First-principles data

Task: estimate the GFN1-xTB (tight binding) result for ordered W0.75Mo0.25S0.75Se1.25 (space group #156).
Answer: cell volume 219.3 Å³, number of atoms in the cell 12 and volume per atom 18.27 Å³

Q: What does DFT-HSE06 give for YPt3P (space group P4mm)?
A: The volume of the conventional unit cell is 86.05 Å³ and the number of atoms in the cell is 5.

Task: estimate the PET-OMat-S+D3(BJ) (machine-learned potential) result for tungsten(IV) sulfide (WS2) (space group #194).
Answer: unit cell volume (Z = 2) 105.8 Å³ and volume per atom 17.63 Å³

Q: What does r2SCAN+rVV10 give for CrTiO4 (space group Cmmm)?
A: The unit cell volume is 118.9 Å³ and the number of atoms in the cell is 12.

Task: estimate the r2SCAN+D3 result for the strontium carbide Sr6C (space group #62).
Answer: unit-cell volume (Z = 4) 1279 Å³

Q: What does DFT-PBEsol give for the potassium lanthanum titanium oxide KLaTi2O6 (space group #123)?
A: The unit-cell volume is 117.9 Å³, the number of atoms in the cell is 10 and the volume per atom is 11.79 Å³.

Task: estimate the DFT-r2SCAN result for MgCd2In2As2Se2S (space group #44).
Answer: unit cell volume (20 atoms) 548.8 Å³ and volume per atom 27.44 Å³

Task: estimate the DFT-r2SCAN result for Ca4GeAs (space group #123).
Answer: unit cell volume (6 atoms) 176.4 Å³ and volume per atom 29.39 Å³

Task: estimate the MACE-MPA-0 (machine-learned potential) result for intermetallic AuNiZn2 (space group #225).
Answer: unit cell volume (16 atoms) 227.6 Å³ and volume per atom 14.22 Å³

Q: What does DFT-r2SCAN give for monoclinic LiYO2 (space group P21/c)?
A: The unit cell volume is 207.4 Å³ and the number of atoms in the cell is 16.

Task: estimate the DFT-r2SCAN result for the cobalt germanide Co7Ge2 (space group #63).
Answer: volume of the unit cell (Z = 4) 405.7 Å³ and volume per atom 11.27 Å³

Task: estimate the DFT-PBE result for the copper nickel oxide CuNi2O3 (space group #164).
Answer: unit cell volume (Z = 1) 56.29 Å³

Q: What does r2SCAN+rVV10 give for the molybdenum titanium hafnium nitride Mo2Ti3Hf2N7 (space group #160)?
A: The unit cell volume (hexagonal axes, 42 atoms) is 428.2 Å³.

Q: What does SevenNet-0 (machine-learned potential) give for the titanium thallium oxide Ti6Tl2O (space group #225)?
A: The volume of the conventional unit cell (Z = 4) is 599.4 Å³.

Task: estimate the DFT-r2SCAN result for titanium orthosilicate (TiSiO4) (space group #119) (remark: doubtful: the cell's symmetry or starting geometry may have kept it from a lower structure).
Answer: cell volume 246.3 Å³, number of formula units Z 2 and volume per atom 20.52 Å³

Q: What does DFT-r2SCAN give for bismuth orthoniobate (BiNbO4) (space group #36)?
A: The volume of the conventional unit cell is 333.0 Å³, the number of formula units Z is 4 and the volume per atom is 13.88 Å³.

Q: What does PET-OMat-S (machine-learned potential) give for intermetallic W2Ni3Co3 (space group #38)?
A: The volume of the conventional unit cell (16 atoms) is 187.1 Å³.

Q: What does DFT-PBEsol give for the cesium rhodium arsenide CsRh2As2 (space group #139)?
A: The unit cell volume is 230.9 Å³ and the number of formula units Z is 2.

Task: estimate the MACE-MPA-0 (machine-learned potential) result for the barium lead tantalum oxide BaPbTa2O6 (space group #123).
Answer: cell volume 139.7 Å³, number of atoms in the cell 10 and volume per atom 13.97 Å³

Q: What does DFT-PBE give for intermetallic LaZrPt (space group #139)?
A: The unit cell volume is 302.6 Å³ and the number of formula units Z is 4.

Task: estimate the r2SCAN+rVV10 result for the rubidium potassium chloride Rb3K5Cl8 (space group #166).
Answer: unit cell volume (hexagonal axes) 1539 Å³, number of formula units Z 3 and volume per atom 32.06 Å³

Q: What does r2SCAN+U+rVV10 give for FeOF3 (space group #2)?
A: The volume of the unit cell is 150.2 Å³ and the number of formula units Z is 2.

Task: estimate the DFT-r2SCAN result for intermetallic HoIn2 (space group #65).
Answer: volume of the conventional unit cell (Z = 4) 297.8 Å³

Q: What does r2SCAN+rVV10 give for MgMn2Rh2P4 (space group P21/m)?
A: The volume of the conventional unit cell is 526.7 Å³ and the number of formula units Z is 4.

Q: What does DFT (LDA) give for CaCuPN (space group #129)?
A: The volume of the conventional unit cell is 109.1 Å³ and the number of atoms in the cell is 8.

Task: estimate the optB86b-vdW result for Mg2NF (space group #141).
Answer: unit cell volume (16 atoms) 177.3 Å³

Task: estimate the SevenNet-l3i5 (machine-learned potential) result for intermetallic Al4NiZn3 (space group #123).
Answer: cell volume (Z = 1) 120.0 Å³ and volume per atom 14.99 Å³

Task: estimate the DFT-HSE06 result for TlGa3N4 (space group I-42m).
Answer: cell volume V 201.6 Å³, number of atoms in the cell 16 and volume per atom 12.60 Å³

Task: estimate the DFT-r2SCAN result for the vanadium tungsten silicide V6WSi (space group #200).
Answer: volume of the unit cell 107.7 Å³, number of atoms in the cell 8 and volume per atom 13.46 Å³

Task: estimate the MACE-MPA-0 (machine-learned potential) result for intermetallic VPtNi (space group #47).
Answer: unit cell volume 79.11 Å³ and number of formula units Z 2

Task: estimate the PET-OMat-S (machine-learned potential) result for Ti2WRu3Si3 (space group Amm2).
Answer: unit-cell volume (18 atoms) 257.7 Å³

Task: estimate the revTPSS result for InAl3As3P (space group #38).
Answer: unit-cell volume 377.4 Å³ and number of formula units Z 2